Simulation summary

At the a fit to the RPA's screening (on r2SCAN's bands) level, the strontium tin oxide SrSn2O5 (No. 55) shows an inverse range of the screening of 1.39 Å⁻¹. At the a fit to the RPA's screening (on r2SCAN's bands) level, the strontium gallium oxide Sr3Ga4O9 (No. 2) shows an inverse range of the screening of 1.36 Å⁻¹. At the a fit to the RPA's screening (on r2SCAN's bands) level, RaPo (Fm-3m) shows an inverse range of the screening of 1.10 Å⁻¹. At the a fit to the RPA's screening (on r2SCAN's bands) level, the hafnium tin oxide HfSnO4 (No. 14) shows an inverse range of the screening of 1.44 Å⁻¹. According to a fit to the RPA's screening (on r2SCAN's bands), MgPtO3 (R-3) has an inverse range of the screening of 1.43 Å⁻¹. At the a fit to the RPA's screening (on r2SCAN's bands) level, Cd3SiO5 (No. 129) shows an inverse range of the screening of 1.40 Å⁻¹. At the a fit to the RPA's screening (on r2SCAN's bands) level, the strontium cadmium oxide SrCdO2 (No. 62) shows an inverse range of the screening of 1.38 Å⁻¹. According to a fit to the RPA's screening (on r2SCAN's bands), Ca7(CN2)3F8 (No. 12) has an inverse range of the screening of 1.39 Å⁻¹. At the a fit to the RPA's screening (on r2SCAN's bands) level, the bismuth indium oxide BiInO3 (No. 161) shows an inverse range of the screening of 1.36 Å⁻¹.